Within r2SCAN+rVV10, KTlPaI<sub>6</sub> (P-31c) is found to have an energy above the convex hull of 54 meV per atom, an atomisation energy per atom of 3.25 eV/atom, a theoretical density of 4.82 g/cm³ and a DFT+SOC formation energy of -1.127 eV/atom.
Within vdW-DF-cx, CdHgZn<sub>2</sub>Te<sub>4</sub> (P-42m) is found to have an electron effective mass of 0.04 mₑ.
A neutral Ge vacancy (next to 2 Hf, 3 Pd and 4 Sc) in Sc2HfPd3Ge3 (Amm2) (36-atom cell, from the pure elements) was studied in BLYP (remark: doubtful: it includes the strain energy of another functional's geometry), where its energy of formation equals 1.91 eV.
ScSe2 (C2/m) was studied in r2SCAN shifted to the HSE06 gap, where its zero-frequency electronic refractive index equals 2.86, its electronic part of the relative permittivity (ε<sub>el</sub>) equals 8.17, its optical constant n at 589 nm equals 3.56, its birefringence Δn at long wavelengths equals 0.415, its birefringence value (Δn) at λ = 589 nm equals 0.784 and its absorption threshold for vertical transitions at α = 1 μm⁻¹ equals 2.01 eV.
Within r²SCAN, La<sub>2</sub>Cu<sub>2</sub>In (P4/mbm) is found to have an interband contribution to ε<sub>2</sub> at 3 eV of 12 and an interband contribution to ε<sub>2</sub> at 5 eV of 6.6.
KMnTe2 (I-4m2) was studied in r2SCAN+rVV10, where its perceptual lightness L* equals 43, its color coordinate a* equals -10, its CIE b* equals -16 and its metric chroma C*<sub>ab</sub> equals 19.
La<sub>8</sub>NiRh<sub>2</sub>C (P2/m) was studied in r²SCAN, where its unscreened Drude plasma frequency ħω_p equals 1.77 eV, its minimum unscreened plasma energy over polarizations equals 1.49 eV, its lowest plasmon frequency equals 9.96 eV, its −ε′/ε″ (633 nm) equals 0.08, its solar absorptance at zero transmittance equals 45 % and its visible transmittance T<sub>vis</sub> at a film thickness of 10 nm equals 30 %.
TiTaSn<sub>4</sub> (I4/mcm) was studied in r²SCAN, where its Ti 3d partial density of states at the Fermi level per eV per Ti atom equals 1.01, its Ta 5d partial density of states at the Fermi level per eV per Ta atom equals 1.05, its Sn 5s partial density of states at the Fermi level per eV per Sn atom equals 0.036 and its Sn 5p partial density of states at the Fermi level per eV per Sn atom equals 0.35.
BaCuAmO<sub>2</sub>(BO<sub>3</sub>) (P4bm) was studied in r2SCAN shifted to the HSE06 gap, where its calculated absorption threshold measured from the band-gap energy equals 0.13 eV, its absorption threshold for vertical transitions at α = 10 μm⁻¹ equals 2.66 eV, its 589 nm absorption coefficient due to k-conserving transitions equals 0.00 per μm and its ideal solar conversion efficiency of a 0.5 micron thick PV cell without phonon-assisted absorption equals 10.9 %.
The barium vacancy in Ba<sub>2</sub>NdSbO<sub>6</sub> (R-3) was studied in r2SCAN with HSE06 band edges (remark: 4f levels left out), where its ε(−/2−) − E<sub>v</sub> equals 1.05 eV and its E<sub>c</sub> − ε(−/2−) equals 4.67 eV.
the RhPt<sub>2</sub>(110) surface (Immm) was studied in r2SCAN+rVV10, where its E<sub>vac</sub> − E<sub>F</sub> equals 5.56 eV.
Ti6CP2 (P-62m) was studied in r²SCAN, where its unscreened Drude plasma frequency ħω_p equals 1.93 eV, its minimum unscreened plasma energy over polarizations equals 1.77 eV, its lowest plasmon frequency equals 20.14 eV, its −ε′/ε″ (633 nm) equals 0.11, its solar absorptance at zero transmittance equals 42 % and its visible transmittance T<sub>vis</sub> at a film thickness of 10 nm equals 24 %.
Within r²SCAN, PrRuSi2 (P21/m) is found to have a Pr 5d partial density of states at the Fermi level per eV per Pr atom of 0.55, a Ru 4d partial density of states at the Fermi level per eV per Ru atom of 0.45 and a Si 3p partial density of states at the Fermi level per eV per Si atom of 0.21.
Within r2SCAN+rVV10, SnTaS4 (C2/m) is found to have a Re ε<sub>r</sub> at 633 nm wavelength of 4.5 and an imaginary permittivity ε″ at 633 nm of 6.8.
Within r²SCAN, Nb5Mo4Mn (P4/mmm) is found to have a ħω_p of 5.34 eV, a v<sub>F</sub>,rms of 5.29 ×10⁵ m/s, an interconnect figure of merit ρλ of 10.1 ×10⁻¹⁶ Ω m², an ω<sub>p</sub>,min of 3.14 eV, a largest principal plasma frequency of 6.15 eV and an electrical resistivity times electron mean free path (ρ·λ) for transport along the best axis of 7.77 ×10⁻¹⁶ Ω m².
Within r²SCAN, Hf<sub>3</sub>C<sub>2</sub> (Fddd) is found to have a (ρλ)_max (worst transport axis) of 37.7 ×10⁻¹⁶ Ω m².
Within r²SCAN, TiNiRhCu (Pmmm) is found to have a stiffness coefficient c<sub>11</sub> of 292 GPa, a stiffness coefficient c<sub>12</sub> of 184 GPa, a stiffness coefficient c<sub>13</sub> of 163 GPa, a stiffness coefficient c<sub>22</sub> of 302 GPa, a stiffness coefficient c<sub>23</sub> of 141 GPa and a stiffness coefficient c<sub>33</sub> of 302 GPa.
BaCu<sub>2</sub>SnSeS<sub>3</sub> (P1) was studied in r2SCAN+rVV10 and r2SCAN, where its phonon frequency ω of the mode with the highest Raman intensity equals 324 cm⁻¹, its strongest Raman peak area as % of total spectral area equals 31, its absolute Raman efficiency of the dominant peak equals 11000 ×10⁻⁹ per cm per sr, its total Raman efficiency S<sub>tot</sub> equals 35000 ×10⁻⁹ per cm per sr and its ⟨ε<sub>∞</sub>⟩ equals 7.03.
ordered HgTe<sub>0.75</sub>S<sub>0.25</sub> (R3m) was studied in r2SCAN+rVV10, where its stiffness coefficient c<sub>11</sub> equals 66.9 GPa, its stiffness coefficient c<sub>12</sub> equals 36.2 GPa, its stiffness coefficient c<sub>13</sub> equals 33.1 GPa, its stiffness coefficient c<sub>33</sub> equals 73.0 GPa, its stiffness coefficient c<sub>44</sub> equals 10.4 GPa and its stiffness coefficient c<sub>14</sub> equals 6.4 GPa.
Ba<sub>2</sub>AgBiO<sub>6</sub> (Fm-3m) was studied in r²SCAN, where its perceptual lightness L* equals 66, its color coordinate a* equals 2, its CIE b* equals -3 and its metric chroma C*<sub>ab</sub> equals 4.
LiNi6Si6 (P6/mmm) was studied in r²SCAN, where its density of states at the Fermi level equals 0.22 per eV per atom.
Within r2SCAN with HSE06 band edges, a chromium dopant on an yttrium site in γ-yttrium pyrosilicate (P2<sub>1</sub>/c) is found to have a 0–0 transition energy for hole capture starting from charge state -1 of 4.55 eV, a lattice relaxation energy for hole capture by the -1 charge state of 1.85 eV, a mean phonon energy ħω for hole capture at q = -1 of 54 meV, a lower bound on the electron–phonon coupling strength (Huang–Rhys S) for hole capture at defect charge -1 of 34.3, a classical barrier for nonradiative hole capture in charge state -1 of 0.99 eV and an E<sub>em</sub> (radiative h⁺ capture, initial charge -1) of 2.71 eV.
Within r²SCAN, Mg4IrPd3 (P4/mmm) is found to have an interband contribution to ε<sub>2</sub> at 3 eV of 7.5 and an interband contribution to ε<sub>2</sub> at 5 eV of 4.7.
Within r2SCAN shifted to the HSE06 gap, Y2MgPdO6 (R-3) is found to have a zero-frequency electronic refractive index of 2.21, an electronic part of the relative permittivity (ε<sub>el</sub>) of 4.90, an optical constant n at 589 nm of 2.30, a birefringence Δn at long wavelengths of 0.021, a birefringence value (Δn) at λ = 589 nm of 0.015 and a constringence of 19.